Computed values

PBEsol+DMFT predicts that W₂VS₆ (space group Cm, no. 8) has an electronic specific heat coefficient of 11.781 mJ/(mol K²). PBEsol+DMFT gives PtCo (space group P4/nmm, no. 129) an electronic specific heat coefficient of 55.50 mJ/(mol K²). DFT-r2SCAN predicts that Mn₂Cr₃V (space group Cm, no. 8) has a hull distance of 71 meV per atom, a cohesive energy of the solid of 3.61 eV atom⁻¹, a density of states at the Fermi energy of 0.79 per eV per atom, a bare Sommerfeld coefficient of 11.10 mJ/(mol K²) and a density ρ of 6.51 g/cm3. DFT-r2SCAN gives ZnPt₂Ti₃ (space group Pmma, no. 51) a hull distance of 42 meV per atom, a cohesive energy of the solid of 5.24 eV atom⁻¹, a density of states at the Fermi energy of 0.40 per eV per atom, a bare Sommerfeld coefficient of 5.70 mJ/(mol K²), a density ρ of 10.79 g/cm3 and a spin-orbit-corrected formation energy per atom of -0.753 eV atom⁻¹. DFT-r2SCAN gives HfCuLa₂S₅ (space group Cmc2₁, no. 36) a hull distance of 76 meV per atom, a cohesive energy of the solid of 5.61 eV atom⁻¹, a density of states at the Fermi energy of 0.18 per eV per atom, a bare Sommerfeld coefficient of 3.78 mJ/(mol K²), a density ρ of 5.97 g/cm3 and a spin-orbit-corrected formation energy per atom of -1.952 eV atom⁻¹. PBEsol+DMFT gives Hf2NiSi2 (space group Immm) (on the lattice of Hf2PdSi2) an electronic specific heat coefficient of 9.590 mJ/(mol K²). DFT-r2SCAN gives RhMg₂ (space group I4/mmm, no. 139) a hull distance of 0.0 meV per atom, a cohesive energy of the solid of 3.38 eV atom⁻¹, a density of states at the Fermi energy of 0.30 per eV per atom, a bare Sommerfeld coefficient of 2.10 mJ/(mol K²) and a density ρ of 4.97 g/cm3. DFT-r2SCAN predicts that VIr2Pt (space group P4/mmm) has a hull distance of 56 meV per atom, a cohesive energy of the solid of 6.64 eV atom⁻¹, a density of states at the Fermi energy of 0.68 per eV per atom, a bare Sommerfeld coefficient of 6.40 mJ/(mol K²), a density ρ of 18.57 g/cm3 and a spin-orbit-corrected formation energy per atom of -0.483 eV atom⁻¹. DFT-r2SCAN gives CaGaGe3 (space group P21/m) a hull distance of 112 meV per atom, a cohesive energy of the solid of 3.58 eV atom⁻¹, a density of states at the Fermi energy of 0.20 per eV per atom, a bare Sommerfeld coefficient of 2.40 mJ/(mol K²) and a density ρ of 4.81 g/cm3. DFT-r2SCAN predicts that Cu₂SrSiS₄ (space group I4̄2m, no. 121) has a phonon contribution to the entropy (T = 50 K) of 34.4 J/(mol K), a phonon contribution to the entropy (T = 100 K) of 94.4 J/(mol K), a phonon contribution to the entropy (T = 200 K) of 189.6 J/(mol K), a phonon contribution to the entropy (T = 298 K) of 257.6 J/(mol K), a phonon contribution to the entropy (T = 600 K) of 388.0 J/(mol K) and a phonon contribution to the entropy (T = 1000 K) of 488.0 J/(mol K). PBEsol+DMFT gives GaRu₂Cr (space group Fm3̄m, no. 225) an electronic specific heat coefficient of 20.064 mJ/(mol K²). DFT-r2SCAN gives PdCaAs (space group Pnma, no. 62) a hull distance of 13 meV per atom, a cohesive energy of the solid of 4.06 eV atom⁻¹, a density of states at the Fermi energy of 0.47 per eV per atom, a bare Sommerfeld coefficient of 3.30 mJ/(mol K²) and a density ρ of 6.22 g/cm3. r2SCAN+rVV10 gives In₅As₃S₃ (space group Pmm2, no. 25) a phonon contribution to the entropy (T = 50 K) of 73 J/(mol K), a phonon contribution to the entropy (T = 100 K) of 165 J/(mol K), a phonon contribution to the entropy (T = 200 K) of 310 J/(mol K), a phonon contribution to the entropy (T = 298 K) of 409 J/(mol K), a phonon contribution to the entropy (T = 600 K) of 594 J/(mol K) and a phonon contribution to the entropy (T = 1000 K) of 733 J/(mol K). DFT-r2SCAN gives Nb12Sn3As (space group Pmmm) a hull distance of 26 meV per atom, a cohesive energy of the solid of 5.89 eV atom⁻¹, a density of states at the Fermi energy of 1.20 per eV per atom, a bare Sommerfeld coefficient of 45.4 mJ/(mol K²), a density ρ of 8.81 g/cm3 and a spin-orbit-corrected formation energy per atom of -0.272 eV atom⁻¹. DFT-r2SCAN predicts that GaRhV (space group P6̄2m, no. 189) has a hull distance of 42 meV per atom, a cohesive energy of the solid of 4.83 eV atom⁻¹, a density of states at the Fermi energy of 0.21 per eV per atom, a bare Sommerfeld coefficient of 1.47 mJ/(mol K²) and a density ρ of 8.91 g/cm3. r2SCAN+rVV10 gives Bi2Te2Cl (space group C2/m) a hull distance of 90 meV per atom, a cohesive energy of the solid of 2.72 eV atom⁻¹, a density of states at the Fermi energy of 0.18 per eV per atom, a bare Sommerfeld coefficient of 2.15 mJ/(mol K²), a density ρ of 6.73 g/cm3 and a spin-orbit-corrected formation energy per atom of -0.405 eV atom⁻¹. DFT-r2SCAN gives Cu₇In₃ with 6/28 of the Cu sublattice occupied by Pd and 2/12 of the In sublattice by Zn (remark: it fails the test of stability) a relative volume change upon formation from the pure elements of -8.09 %, a heat of formation (ΔH_form) of -0.164 eV/atom and an E(compound) − E(competing phases) of 0.061 eV/atom. r2SCAN, quasi-harmonic to first order, at constant pressure, with the electrons' part, if any predicts that ZrNi₂Sb (space group P6₃/mmc, no. 194) has a heat capacity at constant pressure at room temperature (r2SCAN) of 98.8 J/(mol K). DFT-r2SCAN predicts that AgPd₆Ti (space group P4/mmm, no. 123) has a hull distance of 18 meV per atom, a cohesive energy of the solid of 4.39 eV atom⁻¹, a density of states at the Fermi energy of 0.83 per eV per atom, a bare Sommerfeld coefficient of 15.68 mJ/(mol K²) and a density ρ of 10.9 g/cm3. DFT-r2SCAN predicts that Ni2P (space group Fm-3m) has a lowest optical phonon frequency at Γ (imaginary shown as negative) of 235.4 cm^-1, a directionally averaged linear coefficient of thermal expansion (CTE) at room temperature of 10.29 ppm/°C, an overall Grueneisen parameter (T = 300 K) of 1.909, a Cp at room temperature of 69.15 J/(mol K) and an absolute entropy at 298.15 K of 77.25 J/(mol K). When Ni2P (P-62m) is measured, the linear thermal expansion coefficient is 15.05 10⁻⁶/K (300 to 1073 K), the heat capacity is 64.81 J/(mol K) (298 K) and the standard entropy is 77.4 J/(mol K) (298 K). r2SCAN+rVV10 predicts that K2SiP2 (space group Ibam) has a molar heat capacity at constant volume at 50 K of 35.5 J/(mol K), a molar heat capacity at constant volume at 100 K of 70.0 J/(mol K), a molar heat capacity at constant volume at 200 K of 100.0 J/(mol K), a molar heat capacity at constant volume at 298 K of 111.5 J/(mol K), a molar heat capacity at constant volume at 600 K of 121.0 J/(mol K) and a molar heat capacity at constant volume at 1000 K of 123.5 J/(mol K). DFT-r2SCAN gives HgSO₄ (space group Pmn2₁, no. 31) a phonon contribution to the entropy (T = 50 K) of 23.4 J/(mol K), a phonon contribution to the entropy (T = 100 K) of 55.2 J/(mol K), a phonon contribution to the entropy (T = 200 K) of 103.2 J/(mol K), a phonon contribution to the entropy (T = 298 K) of 140.4 J/(mol K), a phonon contribution to the entropy (T = 600 K) of 222.0 J/(mol K) and a phonon contribution to the entropy (T = 1000 K) of 292.2 J/(mol K). When it is measured, the standard entropy is 136.4 J/(mol K) (298 K). DFT-PBEsol predicts that Al₂S₂Te (space group I4₁md, no. 109) has a lowest optical phonon frequency at Γ (imaginary shown as negative) of 54.17 cm^-1, a directionally averaged linear coefficient of thermal expansion (CTE) at room temperature of 8.938 ppm/°C, an overall Grueneisen parameter (T = 300 K) of 0.519, a Cp at room temperature of 108.90 J/(mol K) and an absolute entropy at 298.15 K of 146.50 J/(mol K). PBEsol+DMFT at 600 K with a fixed double counting gives Ti₉N (space group R3̄m, no. 166) (double counting: fixed, bands: pbesol, kelvin: 600) a magnetic-ion PDOS normalized to the total DOS at the poorer DMFT gap edge (0 when the gap is absent or determined by a wide band) of 0.00 % and an electronic heat capacity coefficient by DMFT of 33 mJ/(mol K²).